DFT results

Q: What does DFT-PBEsol give for Ga<sub>2</sub>IrPdSr [I-4m2, No. 119]?
A: The lowest optical-branch frequency at the BZ center (negative for an imaginary mode) is 105.2 1/cm, the 300 K lattice-scattering resistivity in the basal plane is 24.93 μΩ-cm, the phonon-limited resistivity along the c axis at 300 K is 13.81 μΩ-cm, the electron-phonon coupling parameter is 0.296 and the mean free path l<sub>e</sub> of conduction electrons at 300 K is 8.411 nm.

Task: estimate the N12 result for Al<sub>2</sub>Ru [I4/mmm, No. 139].
Answer: lowest optical-branch frequency at the BZ center (negative for an imaginary mode) 238.4 1/cm

Q: What does DFT-HSE06 give for ordered Nb<sub>0.4</sub>Ta<sub>0.6</sub> [C2/m, No. 12]?
A: The lowest optical-branch frequency at the BZ center (negative for an imaginary mode) is 66.11 1/cm.

Q: What does GFN1-xTB (tight binding) give for tetradymite-type Bi<sub>2</sub>Se<sub>2</sub>Te (+3.6% shear strain between [1-100] and [11-20])?
A: The lowest optical-branch frequency at the BZ center (negative for an imaginary mode) is 46.07 1/cm.

Task: estimate the DFT-PBEsol result for Ga3AlPAs3 [R3m] (on the lattice of In3AlPAs3).
Answer: lowest optical-branch frequency at the BZ center (negative for an imaginary mode) 51.16 1/cm

Task: estimate the DFT-r2SCAN result for CdI<sub>4</sub>Li<sub>2</sub> [C2/m, No. 12].
Answer: lowest optical-branch frequency at the BZ center (negative for an imaginary mode) 34.25 1/cm

Task: estimate the DFT-HSE06 result for O<sub>9</sub>PbSn<sub>4</sub> [C2, No. 5].
Answer: lowest optical-branch frequency at the BZ center (negative for an imaginary mode) 35.15 1/cm

Q: What does SevenNet-l3i5 (machine-learned potential) give for Ba<sub>2</sub>MnSe<sub>6</sub>Ti [P-3m1, No. 164] (remark: not the ground state)?
A: The lowest optical-branch frequency at the BZ center (negative for an imaginary mode) is 21.24 1/cm.